According to DFT-r2SCAN, BaZnOSe in P3m1 has a d_NN(Zn–O) of 1.89 angstrom, a d_NN(Ba–O) of 2.54 angstrom and a d_NN(Zn–Se) of 2.55 angstrom.

According to DFT-r2SCAN, sodium silicide (NaSi) in C2/c has a nearest-neighbour Si–Si distance of 2.38 angstrom and a d_NN(Na–Si) of 2.86 angstrom.

At the DFT-r2SCAN level, Pd8Ag in I4/mmm shows a nearest-neighbour Pd–Pd distance of 2.77 angstrom and a d_NN(Pd–Ag) of 2.78 angstrom.

At the r²SCAN+U level, AgNiCo2F8 in Cmmm shows a d_NN(Co–F) of 1.98 angstrom, a d_NN(Ni–F) of 2.01 angstrom and a d_NN(Ag–F) of 2.10 angstrom.

At the DFT-r2SCAN level, HfMnPt2 in P4/mmm shows a d_NN(Hf–Pt) of 2.81 angstrom and a d_NN(Mn–Pt) of 2.81 angstrom.

At the r²SCAN+rVV10 level, TlAgSr2I6 in R3 shows a d_NN(Ag–I) of 3.05 angstrom, a d_NN(Sr–I) of 3.24 angstrom and a d_NN(Tl–I) of 3.34 angstrom.

According to r²SCAN+rVV10, BiIn2CrS6 in P2_1/m has a d_NN(Cr–S) of 2.26 angstrom, a d_NN(In–S) of 2.54 angstrom and a d_NN(Bi–S) of 2.66 angstrom.

According to DFT-r2SCAN, La2NiPt3Sb4 in P-4m2 has a d_NN(Pt–Sb) of 2.62 angstrom, a d_NN(Ni–Sb) of 2.65 angstrom and a d_NN(La–Ni) of 3.38 angstrom.